crystal & symmetry & system & method & μ_n at 300 K from AMSET [cm² V⁻¹ s⁻¹] & AMSET electron mobility along the second-best axis at 300 K [cm² V⁻¹ s⁻¹] & fraction of electron scattering due to polar phonons in the pure crystal at 300 K [%] & intrinsic electron–polar-phonon scattering rate at 300 K [per ps] & electron drift mobility μ computed using AMSET at a carrier density of 10¹⁹ cm⁻³ and 300 K [cm² V⁻¹ s⁻¹] & electrical conductivity at an electron concentration of 10¹⁹ cm⁻³ and 300 K (AMSET) [S/cm] \\
\hline
Cu4TiTeSe3 & #160 & temperature: 300, bands: hse06, carriers: electrons, doping: 19 & AMSET without the carriers' screening of phonons (r2SCAN's bands fitted to HSE06's, with spin-orbit coupling) & 15 & 17 & 66 & 27.6 & 9 & 14 \\